- WVAsP in Pmn21: r²SCAN maximum ρλ over the transport axes 42.8 ×10⁻¹⁶ Ω m²
- IrK2RbH6 in Fm-3m: r²SCAN shifted to the HSE06 gap refractive index in the long-wavelength limit 1.79, ion-clamped dielectric constant 3.22, n at 589 nm 1.83, reciprocal dispersive power 29, direct absorption onset at α = 1 μm⁻¹ 5.41 eV, theoretical E_onset − Eg 0.69 eV
- MgNaBN2 in I-4m2: BLYP lowest optical phonon frequency at Γ (imaginary shown as negative) 167.5 cm-1
- skippenite (Bi2TeSe2) in R-3m, electrons: r²SCAN+SOC (remark: The undoped crystal's own electrons and holes change the coefficient by 10 μV/K or more up to 10¹⁸ per cm³ at 300 K, up to 10¹⁹ at 600 K and up to 10²⁰ at 900 K, and the second set's often at heavier doping and lower temperature too. Those values hang on the gap, and on giving electrons and holes the same relaxation time. r2SCAN usually makes a gap too narrow. HSE06 gives these bands a gap of 0.19 eV) thermoelectric power (TEP) at 600 K with doping of 1e+18 per cubic centimetre -67 μV K⁻¹, thermoelectric power (TEP) at 600 K with doping of 1e+19 per cubic centimetre -120 μV K⁻¹, thermoelectric power (TEP) at 600 K with doping of 1e+20 per cubic centimetre -86 μV K⁻¹
- pyrochlore V2Yb2O7: r²SCAN+U Yb 5d PDOS at EF (states/eV/Yb atom) 0.018, Yb 4f PDOS at EF (states/eV/Yb atom) 1.59, V 3d PDOS at EF (states/eV/V atom) 0.84, O 2p PDOS at EF (states/eV/O atom) 0.14
- ZnCu5 in Cmmm: r²SCAN elastic constant C11 185 GPa, elastic constant C12 140 GPa, elastic constant C13 139 GPa, elastic constant C22 188 GPa, elastic constant C23 131 GPa, elastic constant C33 189 GPa
- BaLa8Ir4 in C2/m, (110) surface, 8.2 Å film: r²SCAN (remark: doubtful: it includes the strain energy of another functional's geometry) specific surface energy 0.82 J m⁻²
- 1T-FeI2: PBEsol formation energy from the elements -0.03 eV/atom [observed: formation enthalpy -116 kJ/mol (trigonal)]
- PtRuLaSi2 in P4/nmm: SevenNet-l3i5 (machine-learned potential) elastic constant C44 38.96 GPa, Poisson's ratio from the Hill-averaged bulk and shear moduli 0.363, speed of sound (longitudinal, polycrystalline) 4.759 km s⁻¹, vt (polycrystal) 2.208 km s⁻¹, θD^el 281.8 K
- Cd4SnSiO8 in P2/m, at 6 GPa: optB88-vdW me* 0.16 m_0
- CrZn2Tl2Se4 in C2/m: HSE06 theoretical band gap 1.60 eV
- (201)-oriented Nb2CoSr3O9 surface in C2/m, top layer SrO (out of Sr3O3), then CoNb2O6, from the bulk band edges: r²SCAN+U surface electron affinity (EA) 1.51 eV
- TiNb4Tc5 in P4/mmm: r²SCAN imaginary part of the interband dielectric function at 0.5 eV 22, imaginary part of the interband dielectric function at 0.75 eV 21, imaginary part of the interband dielectric function at 1 eV 15, imaginary part of the interband dielectric function at 1.25 eV 19, imaginary part of the interband dielectric function at 1.5 eV 32, imaginary part of the interband dielectric function at 2 eV 44
- Cs2NaInF6 in Fm-3m: PBEsol lowest optical phonon frequency at Γ (imaginary shown as negative) 69.70 cm-1
- Pd3Hf2 in Cmcm: r²SCAN imaginary part of the interband dielectric function at 0.5 eV 43, imaginary part of the interband dielectric function at 0.75 eV 43, imaginary part of the interband dielectric function at 1 eV 30, imaginary part of the interband dielectric function at 1.25 eV 17, imaginary part of the interband dielectric function at 1.5 eV 8.0, imaginary part of the interband dielectric function at 2 eV 8.0
- Ag2Na2Br5 in Ima2: r²SCAN+rVV10 ħω_p 1.85 eV, Fermi-surface rms average of vF 3.21 ×10⁵ m/s, resistivity–mean free path product (ρλ) 48.7 ×10⁻¹⁶ Ω m², lowest Drude plasma frequency 1.77 eV, ħω_p (max) 1.91 eV, product of resistivity and electron mean free path along the most favourable axis 44.2 ×10⁻¹⁶ Ω m²
- Pd4BaB in P6/mmm: r²SCAN CIE L* 75, CIE a* -3, CIELAB b* 0.00, C* (CIELAB color) 3
- ZnLa2BaO5 in I4/mcm, Va_La defect: HSE06 ε(+1/0) − Ev 0.66 eV, Ec − ε(+1/0) 3.99 eV, ε(0/-3) − Ev 1.02 eV, Ec − ε(0/-3) 3.63 eV
- Ta0.42Hf0.3Sr0.15Zr0.13O2.06 glass: r²SCAN+rVV10 (remark: a learned potential made the glass) density (d) 7.479 g/cm3, E-modulus 105.551 GPa, cation coordination number (mean) 6.240, bond length averaged over all bonds 2.146 Å, formation energy E_f -3.385 eV/atom
- Na3VB6O13 in P212121: rVV10 formation energy from the elements -2.49 eV/atom
- PuNaRb2Cl6 in P21/c: r²SCAN+U average Bader charge of Rb 0.88 e, average Bader charge of Na 0.89 e, average Bader charge of Pu 2.05 e, average Bader charge of Cl -0.78 e
- InPd6Ba2Ge in C2/m: r²SCAN ⟨ε2^inter⟩ (800–2500 nm) 24
- CoGe2 in Fm-3m: G0W0@r²SCAN G0W0 quasiparticle lifetime of electrons 2 eV above the Fermi level 10.5 fs, G₀W₀ IMFP for 2 eV electrons 6.9 nm, G₀W₀ IMFP for 5 eV electrons 3.1 nm, τh at 2 eV (G₀W₀) 3.0 fs, inelastic mean free path (IMFP) of 2 eV holes from G₀W₀ 1.2 nm
- TaSe2Br2 in P-1: r²SCAN+rVV10 average Bader charge of Ta 1.74 e, average Bader charge of Se -0.30 e, average Bader charge of Br -0.57 e